DFT results

## WCo2Ir (Ama2)
r²SCAN results
energy above hull: 85 meV/atom
cohesive energy: 6.20 eV/atom
states at Fermi level: 0.61 per eV per atom
unenhanced Sommerfeld coefficient: 5.76 mJ/(mol K²)
density: 16.15 g/cm³
formation energy with spin-orbit coupling: -0.064 eV/atom

## ZrTiNi (P4/nmm)
r²SCAN results
energy above hull: 16 meV/atom
cohesive energy: 5.31 eV/atom
states at Fermi level: 0.50 per eV per atom
unenhanced Sommerfeld coefficient: 3.57 mJ/(mol K²)
density: 6.34 g/cm³

## ScNi9Ge2 (P4/mmm)
r²SCAN results
energy above hull: 30 meV/atom
cohesive energy: 4.75 eV/atom
states at Fermi level: 0.61 per eV per atom
unenhanced Sommerfeld coefficient: 17.2 mJ/(mol K²)
density: 8.67 g/cm³

## ScNi4Ge2 (P42/mnm)
r²SCAN results
energy above hull: 24 meV/atom
cohesive energy: 4.83 eV/atom
states at Fermi level: 0.89 per eV per atom
unenhanced Sommerfeld coefficient: 14.70 mJ/(mol K²)
density: 7.64 g/cm³

## Zr10CuSn7 (P-31m)
r²SCAN results
energy above hull: 0.0 meV/atom
cohesive energy: 5.28 eV/atom
states at Fermi level: 0.56 per eV per atom
unenhanced Sommerfeld coefficient: 23.8 mJ/(mol K²)
density: 7.68 g/cm³
formation energy with spin-orbit coupling: -0.640 eV/atom

## Nb3MoRu (Cmcm)
r²SCAN results
energy above hull: 0.0 meV/atom
cohesive energy: 6.50 eV/atom
states at Fermi level: 0.43 per eV per atom
unenhanced Sommerfeld coefficient: 5.10 mJ/(mol K²)
density: 9.53 g/cm³

## Hf2Mn3Si (P63/mmc)
r²SCAN results
energy above hull: 49 meV/atom
cohesive energy: 4.92 eV/atom
states at Fermi level: 0.65 per eV per atom
unenhanced Sommerfeld coefficient: 9.24 mJ/(mol K²)
density: 10.11 g/cm³
formation energy with spin-orbit coupling: -0.413 eV/atom

## YSc3Hf (P-1)
r²SCAN results
energy above hull: 72 meV/atom
cohesive energy: 4.44 eV/atom
states at Fermi level: 0.96 per eV per atom
unenhanced Sommerfeld coefficient: 11.35 mJ/(mol K²)
density: 5.20 g/cm³
formation energy with spin-orbit coupling: 0.069 eV/atom

## NiPt2Si4 (R-3m)
r²SCAN results
energy above hull: 74 meV/atom
cohesive energy: 5.43 eV/atom
states at Fermi level: 0.31 per eV per atom
unenhanced Sommerfeld coefficient: 5.18 mJ/(mol K²)
density: 8.93 g/cm³
formation energy with spin-orbit coupling: -0.465 eV/atom

## BaAu2Al3 (C2/m)
r²SCAN results
energy above hull: 43 meV/atom
cohesive energy: 3.84 eV/atom
states at Fermi level: 0.39 per eV per atom
unenhanced Sommerfeld coefficient: 5.58 mJ/(mol K²)
density: 7.55 g/cm³
formation energy with spin-orbit coupling: -0.594 eV/atom

## YNiAl4 (Cmcm)
r²SCAN results
energy above hull: 0.0 meV/atom
cohesive energy: 4.44 eV/atom
states at Fermi level: 0.32 per eV per atom
unenhanced Sommerfeld coefficient: 4.56 mJ/(mol K²)
density: 4.15 g/cm³

## Ti2FeAl2 (I41/amd)
r²SCAN results
energy above hull: 121 meV/atom
cohesive energy: 4.52 eV/atom
states at Fermi level: 0.20 per eV per atom
unenhanced Sommerfeld coefficient: 2.35 mJ/(mol K²)
density: 4.36 g/cm³

## Ta5Ru6Zn (Cmmm)
r²SCAN results
energy above hull: 31 meV/atom
cohesive energy: 7.01 eV/atom
states at Fermi level: 0.83 per eV per atom
unenhanced Sommerfeld coefficient: 23.5 mJ/(mol K²)
density: 14.28 g/cm³
formation energy with spin-orbit coupling: -0.430 eV/atom

## Y3Cu4Ga4 (Immm)
r²SCAN results
energy above hull: 42 meV/atom
cohesive energy: 4.07 eV/atom
states at Fermi level: 0.73 per eV per atom
unenhanced Sommerfeld coefficient: 18.8 mJ/(mol K²)
density: 6.74 g/cm³

## VCoNiPt (Pmmm)
r²SCAN results
energy above hull: 75 meV/atom
cohesive energy: 5.22 eV/atom
states at Fermi level: 0.72 per eV per atom
unenhanced Sommerfeld coefficient: 6.76 mJ/(mol K²)
density: 12.15 g/cm³
formation energy with spin-orbit coupling: -0.284 eV/atom

## SmCoGe (Pnma)
r²SCAN results
energy above hull: 59 meV/atom
states at Fermi level: 0.66 per eV per atom
unenhanced Sommerfeld coefficient: 4.65 mJ/(mol K²)
density: 8.42 g/cm³
net moment without 4f moments: 0.00 μB per formula unit